Simulation summary

rock-salt vanadium nitride
functional: revTPSS
remark: in its own antiferromagnetic order
net magnetic moment per formula unit: 0.00 μB

SnPbFeTaO6 [F-43m, No. 216]
functional: r²SCAN
remark: not the ground state
net magnetic moment per formula unit: 5.00 μB